First-principles data

compound  space group  method  result
In2Ga2TeSe3  No. 42  DFT (PBEsol)  conventional cell volume 821.4 Å³; number of atoms in the cell 32; volume per atom 25.67 Å³
NaAu3ZrSe2S2  No. 35  r2SCAN+SOC  volume of the conventional unit cell (Z = 2) 454.3 Å³; volume per atom 25.24 Å³
Ta2Nb2Mo2C3  No. 12  DFT (PBEsol)  unit cell volume 237.6 Å³; number of atoms in the cell 18
ilmenite-type LiNbO3  No. 148  r2SCAN+D3(BJ)-ATM  volume of the conventional unit cell (hexagonal axes, 30 atoms) 329.9 Å³